DFT results

PBEsol+DMFT run on Ta₂Ir₅Co (Amm2) finished: γ = 9.248 mJ/(mol K²)
r2SCAN run on Mg₅Ni₄Cu (P4/mmm) finished: formation energy relative to the convex hull = 60 meV/atom, cohesive energy E_c = 3.19 eV per atom, electronic DOS g(E_F) = 0.36 per eV per atom, Sommerfeld parameter γ from the bare DOS at E_F = 8.6 mJ/(mol K²), density ρ = 4.98 g/cc
r2SCAN+U+rVV10 run on Rb₆Mn₃Br₁₄ (P3) finished: formation energy relative to the convex hull = 59 meV/atom, electronic DOS g(E_F) = 0.27 per eV per atom, Sommerfeld parameter γ from the bare DOS at E_F = 14.5 mJ/(mol K²), density ρ = 3.59 g/cc
r2SCAN run on Mg5Pt4Sn (P4/mmm) finished: formation energy relative to the convex hull = 58 meV/atom, cohesive energy E_c = 4.21 eV per atom, electronic DOS g(E_F) = 0.22 per eV per atom, Sommerfeld parameter γ from the bare DOS at E_F = 5.1 mJ/(mol K²), density ρ = 9.99 g/cc, formation energy per atom including spin-orbit coupling = -0.721 eV per atom
r2SCAN run on La2RhSi3 (Fmmm) finished: formation energy relative to the convex hull = 7 meV/atom, cohesive energy E_c = 5.53 eV per atom, electronic DOS g(E_F) = 0.25 per eV per atom, Sommerfeld parameter γ from the bare DOS at E_F = 3.54 mJ/(mol K²), density ρ = 5.92 g/cc
PET-MAD, harmonic, at constant volume, on a structure that the potential relaxed and DFT didn't run on HfGeF₈ (Cccm) finished: MLIP harmonic C_V(298 K) = 199 J/(mol K)
r2SCAN run on Ba₄AlGe₃ (Pmm2) finished: formation energy relative to the convex hull = 33 meV/atom, cohesive energy E_c = 3.54 eV per atom, electronic DOS g(E_F) = 0.28 per eV per atom, Sommerfeld parameter γ from the bare DOS at E_F = 5.28 mJ/(mol K²), density ρ = 4.82 g/cc
PBEsol+DMFT run on Nb₂CuCS₂ (P3m1), (112̄0) plane strained biaxially by -1.5%, remaining dimensions unchanged finished: γ = 4.302 mJ/(mol K²)
r2SCAN run on SrIn₂Sn (P2₁/m) finished: formation energy relative to the convex hull = 71 meV/atom, cohesive energy E_c = 2.88 eV per atom, electronic DOS g(E_F) = 0.29 per eV per atom, Sommerfeld parameter γ from the bare DOS at E_F = 2.72 mJ/(mol K²), density ρ = 5.80 g/cc, formation energy per atom including spin-orbit coupling = -0.419 eV per atom
PBEsol+DMFT run on A15 Nb₃Sn (Pm3̄n) finished: γ = 22.216 mJ/(mol K²); vs experiment: Sommerfeld coefficient = 54 mJ/(mol K²) (sintered powder, in 52 kG field, extrapolated to 0 K)
r2SCAN run on Eu2Os3B5 (C2) finished: formation energy relative to the convex hull = 0.0 meV/atom, cohesive energy E_c = 6.44 eV per atom, electronic DOS g(E_F) = 0.57 per eV per atom, Sommerfeld parameter γ from the bare DOS at E_F = 13.5 mJ/(mol K²), density ρ = 10.81 g/cc, formation energy per atom including spin-orbit coupling = -0.466 eV per atom
r2SCAN+rVV10 run on BeSnSb₂ (I4̄2d) finished: Cv (T = 50 K) = 34.0 J/(mol K), Cv (T = 100 K) = 59.2 J/(mol K), Cv (T = 200 K) = 80.4 J/(mol K), Cv (T = 298 K) = 89.2 J/(mol K), Cv (T = 600 K) = 96.8 J/(mol K), Cv (T = 1000 K) = 98.8 J/(mol K)
r2SCAN+U run on K₃FeOs₂O₉ (P3̄m1) finished: formation energy relative to the convex hull = 22 meV/atom, electronic DOS g(E_F) = 0.33 per eV per atom, Sommerfeld parameter γ from the bare DOS at E_F = 11.7 mJ/(mol K²), density ρ = 6.51 g/cc, formation energy per atom including spin-orbit coupling = -1.602 eV per atom
r2SCAN run on Hf4GaSiC2 (P-6m2) finished: formation energy relative to the convex hull = 85 meV/atom, cohesive energy E_c = 6.87 eV per atom, electronic DOS g(E_F) = 0.32 per eV per atom, Sommerfeld parameter γ from the bare DOS at E_F = 5.92 mJ/(mol K²), density ρ = 10.96 g/cc, formation energy per atom including spin-orbit coupling = -0.846 eV per atom
PBEsol+DMFT run on MoCu₃S₄ (P4̄3m) finished: γ = 34.232 mJ/(mol K²)
r2SCAN run on LaNi₄Sb₂ (P4₂/mnm) finished: formation energy relative to the convex hull = 155 meV/atom, cohesive energy E_c = 4.32 eV per atom, electronic DOS g(E_F) = 0.80 per eV per atom, Sommerfeld parameter γ from the bare DOS at E_F = 13.30 mJ/(mol K²), density ρ = 8.54 g/cc, formation energy per atom including spin-orbit coupling = -0.374 eV per atom